Calculations on Fr2PdP (Amm2) with r²SCAN+rVV10 yield a states at the Fermi level of 0.38 per eV per atom.
Calculations on a vacant N site in BaCN₂ (R-3c, #167) (at the chemical potential limit most favorable to the defect) with r²SCAN with HSE06 band edges (remark: further charges may be stable; By its imaginary polar vibration the perfect crystal would distort at 0 K, and these numbers are for the undistorted form) yield a formation energy with Fermi level in mid gap of -0.75 eV.
With r2SCAN, we obtain for Ba₂CaMg (P4/mmm, #123) an elastic constant (C11) of 22.1 GPa, an elastic constant (C12) of 8.4 GPa, an elastic constant (C13) of 12.3 GPa, an elastic constant (C33) of 13.9 GPa, an elastic constant (C44) of 14.1 GPa and an elastic constant (C66) of 12.2 GPa.
With r²SCAN+rVV10, we obtain for ZrSnF₆ (P2/c, #13) a rms displacement at 298 K (F, a) of 0.115 Å, a rms displacement at 298 K (F, b) of 0.128 Å and a rms displacement at 298 K (F, c) of 0.106 Å.
With r2SCAN, we obtain for Ni4Cu5 (I4/mmm) a reflectance (450 nm) of 58 %, a reflectance (550 nm) of 60 %, a reflectance (633 nm) of 64 % and a reflectance (650 nm) of 66 %.
Calculations on a (0 1 0)-oriented Sr₄Cu₂O₇ surface (Cmmm, #65) with r²SCAN+rVV10 yield a surface energy of 0.8 J/m2.
Calculations on Lu₂O₂Se (P-3m1, #164) with r2SCAN yield a field gradient Vzz (Lu) of 0.121 ×10²¹ V/m², a field gradient's asymmetry (Lu) of 0.00, a quadrupole coupling size (Lu) of 10.2 MHz, a highest NQR line (Lu) of 2.19 MHz, a field gradient Vzz (O) of -2.01 ×10²¹ V/m² and a field gradient's asymmetry (O) of 0.00.
Calculations on CdWN₂ (P6₃/mmc, #194) with r2SCAN yield a bulk modulus of 223 GPa.
With PBEsol, we obtain for FrCsAgAlCl₆ (F-43m, #216) a lowest optical phonon at the zone centre (negative if imaginary) of 48.60 cm⁻¹, a mean electronic relative permittivity of 3.604, a long-wavelength refractive index (mean over directions) of 1.899 and a birefringence (extraordinary less ordinary index) of 0.000.
Calculations on ThTe2 (P-3m1) (temperature: 300, mass of: Th, mass: 100.0) with Boltzmann equation in PET-MAD, on a structure that the potential relaxed and DFT didn't, with Th's mass set to 100 yield a mean lattice thermal conductivity at 300 K by the Boltzmann equation in a learned potential, with one element's mass changed of 7.24 W/(m K), a lattice thermal conductivity in its best direction at 300 K by the Boltzmann equation in a learned potential, with one element's mass changed of 10.59 W/(m K), a lattice thermal conductivity in its worst direction at 300 K by the Boltzmann equation in a learned potential, with one element's mass changed of 0.56 W/(m K), a ratio of the best direction's lattice thermal conductivity to the worst's at 300 K by the Boltzmann equation in a learned potential, with one element's mass changed of 19.01, a mean lattice thermal conductivity with one isotope of each element at 300 K by the Boltzmann equation in a learned potential, with one element's mass changed of 7.36 W/(m K) and a mean width of the phonons, as a share of their frequency, at 300 K by the Boltzmann equation in a learned potential, with one element's mass changed of 0.68 %.
Calculations on K2WO2(P2O7) (C2/c) with r2SCAN yield an electrons per atom (filled shells, K 3p) of 6.0, a band centre from the valence band top (filled shells, K 3p) of -10.53 eV, an electrons per atom (filled shells, W 5d) of 3.1, a band centre from the valence band top (filled shells, W 5d) of -3.65 eV, an electrons per atom (filled shells, P 3p) of 1.1 and a band centre from the valence band top (filled shells, P 3p) of -5.00 eV.
With r²SCAN+D4, we obtain for a (0001)-oriented PtS₂ surface (R-3m, #166) a surface ionization energy of 6.2 eV.
Calculations on a (01-12)-oriented InCr₃VTe₈ surface (R3m, #160) (2 Te termination above Cr₂Te₂ and, on the other side, 2 Te termination above CrTe₂) with r²SCAN+rVV10 yield a mean surface energy of 0.38 J/m² and a mean tensile surface stress averaged over directions of 1.0 N/m.
Calculations on a neutral vacant Y site in YCu₄Al₈ (I4/mmm, #139) (at the Y-rich extreme) with r2SCAN yield a formation energy of 2.5 eV.
Calculations on Cs2Na2HgAs2 (R-3m) with HSE06 yield a formation energy of -0.4 eV/atom.
With r2SCAN, we obtain for Pa₂Os₃Si (R-3m, #166) an electrons per atom (filled shells, Si 3p) of 2.6 and a band centre from the Fermi level (filled shells, Si 3p) of -4.21 eV.
Calculations on MoCr₃Al₂C₂ (P3m1, #156) with r²SCAN+rVV10 yield a density of states within about 0.2 eV of the Fermi level of 0.672 states/eV per atom.
With HSE06, we obtain for Bi2O2(SO3) (P1) a computed least direct gap of 3.82 eV.
Calculations on TaSb3O8 (Pc) with r2SCAN (remark: signs depend on the cell's orientation) yield a Pockels coefficient (r31) of -0.70 pm/V, a Pockels coefficient (r33) of -0.68 pm/V, a Pockels coefficient (r11) of 0.36 pm/V and a Pockels coefficient (r21) of 0.22 pm/V.
Calculations on CaMnFeGe₂ (I-4m2, #119) with r2SCAN yield a volume of 18 Å³/atom.
Calculations on RbB₃H₈ (Cmcm, #63) with r2SCAN yield a distance to the next valence band of 0.00 eV.
With HSE06+D3, we obtain for a freestanding sheet of CaI₂ (R-3m, #166) (thickness 1 layer) a computed smallest direct gap of 5.615 eV.
Calculations on Tl₃VS₄ (I-43m, #217) with r²SCAN+rVV10 (remark: without LO-TO splitting) yield a highest zone-center phonon of 472 cm-1.
Calculations on TiAuZnAl (Pmmm, #47) with r2SCAN yield a colour CIELAB (L*) of 75, a colour CIELAB (a*) of 2, a colour CIELAB (b*) of 8 and a colour CIELAB (C*) of 8.